| crystal | symmetry | case | functional | remark | result |
|---|---|---|---|---|---|
| monoclinic Ba6BiSb2I3 | C2/m, no. 12 | - | r2SCAN+rVV10 | - | mean atomic volume 45.5 Å^3/atom |
| monoclinic SrMgB2O5 | P2_1/c, no. 14 | interstitial O (O_i), Δμ at the growth limit of lowest defect ΔHf | r2SCAN with HSE06 band edges | further charges may be stable | charge-state 0 formation energy (EF at the VB maximum) 2.59 eV; charge-state -1 formation energy (EF at the VB maximum) 5.01 eV; charge-state -2 formation energy (EF at the VB maximum) 7.70 eV |
| tetragonal Ni7GaSb2As2 | I4/mmm, no. 139 | Mössbauer signal from 121Sb nuclei | r²SCAN | - | Sb Mössbauer isomer shift with respect to InSb -0.59 mm/s; signed quadrupole coupling constant (QCC) of Sb -1.68 mm/s; Vzz(Sb) 3.84 ×10²¹ V/m²; quadrupole asymmetry parameter for antimony 0.00 |
| monoclinic Rb2Hg2PdBr8 | C2/m, no. 12 | - | r2SCAN+rVV10 | - | n(Br 4p) per atom summed over filled states 5.5; mean energy of the filled bromine 4p states measured from the valence band edge -2.11 eV |
| cubic ordered In0.875Al0.125As | F-43m, no. 216 | aluminum–indium anti-site defect pair, charge: 0 | r2SCAN+rVV10 | - | site-exchange energy for two neighboring atoms -0.20 eV |
| Nb4AlC3(0001)/Sb2Se3(100) interface | - | - | r2SCAN+rVV10 with HSE06 band edges | this method failed a lab check: a barrier's change between two metals on one substrate | electron injection barrier 0.60 eV; hole injection barrier 0.74 eV |
| Li2O | Fm-3m | - | r²SCAN | - | per-axis rms displacement of Li atoms from equilibrium at 0 K 0.077 Å; per-axis rms displacement of O atoms from equilibrium at 0 K 0.055 Å |
| Dy4UC4 | C2/m | - | r²SCAN | - | bulk modulus K 111 GPa |